rhombohedral lithium hexafluoroniobate (LiNbF6) in R-3; DFT (r2SCAN); linear pressure coefficient of Eg: 68.8 meV/GPa; computed volume deformation potential of the band gap aV: -0.61 eV; bulk modulus (K): 8.8 GPa
triclinic C13H15AlN2 in P-1; r2SCAN+rVV10; linear pressure coefficient of Eg: 17.6 meV/GPa; computed volume deformation potential of the band gap aV: -0.18 eV; computed volume deformation potential of the minimum direct band gap: -0.21 eV; bulk modulus (K): 10.5 GPa
triclinic Ba2Cu2AlF12 in P-1; DFT (r2SCAN); linear pressure coefficient of Eg: -3.4 meV/GPa; computed volume deformation potential of the band gap aV: 0.22 eV; computed volume deformation potential of the minimum direct band gap: 0.35 eV; d ln M/d ln V: 0.03; bulk modulus (K): 64.5 GPa
triclinic Ca4SiN4 in P-1; DFT (r2SCAN); linear pressure coefficient of Eg: 29.3 meV/GPa; computed volume deformation potential of the band gap aV: -2.90 eV; computed volume deformation potential of the minimum direct band gap: -3.04 eV; bulk modulus (K): 99.0 GPa
monoclinic K2ThCl8 in C2/m; r2SCAN+rVV10; linear pressure coefficient of Eg: -139 meV/GPa; computed volume deformation potential of the band gap aV: 1.05 eV; computed volume deformation potential of the minimum direct band gap: 1.05 eV; bulk modulus (K): 7.6 GPa
Cu2MgV2O8 in P21/c; DFT (r2SCAN); linear pressure coefficient of Eg: 2.7 meV/GPa; computed volume deformation potential of the band gap aV: -0.27 eV; computed volume deformation potential of the minimum direct band gap: -0.30 eV; d ln M/d ln V: 0.11; bulk modulus (K): 99.0 GPa
Sr2CaO3 in Fddd; DFT (r2SCAN); linear pressure coefficient of Eg: -5.5 meV/GPa; computed volume deformation potential of the band gap aV: 0.55 eV; computed volume deformation potential of the minimum direct band gap: 0.52 eV; bulk modulus (K): 99.4 GPa
monoclinic Sr2BiTaO6 in C2/m; DFT (r2SCAN); linear pressure coefficient of Eg: -26.0 meV/GPa; computed volume deformation potential of the band gap aV: 3.58 eV; computed volume deformation potential of the minimum direct band gap: 3.74 eV; bulk modulus (K): 138 GPa
monoclinic Sr5N2S2 in C2/m; r2SCAN+rVV10; linear pressure coefficient of Eg: 26.7 meV/GPa; computed volume deformation potential of the band gap aV: -1.40 eV; computed volume deformation potential of the minimum direct band gap: -1.99 eV; bulk modulus (K): 52.6 GPa
monoclinic Ca6Ni5O15 in P21; r2SCAN+U; linear pressure coefficient of Eg: -2.8 meV/GPa; computed volume deformation potential of the band gap aV: 0.32 eV; computed volume deformation potential of the minimum direct band gap: 0.35 eV; d ln M/d ln V: 0.79; bulk modulus (K): 114 GPa
orthorhombic C12H12HoNaO12 in C2221; r2SCAN+rVV10 (remark: 4f levels left out); linear pressure coefficient of Eg: -103 meV/GPa; computed volume deformation potential of the band gap aV: 3.87 eV; computed volume deformation potential of the minimum direct band gap: 3.87 eV; bulk modulus (K): 37.6 GPa
RbYMgTe3 in Cmcm; r2SCAN+rVV10; linear pressure coefficient of Eg: -108 meV/GPa; computed volume deformation potential of the band gap aV: 2.22 eV; computed volume deformation potential of the minimum direct band gap: 1.31 eV; bulk modulus (K): 20.5 GPa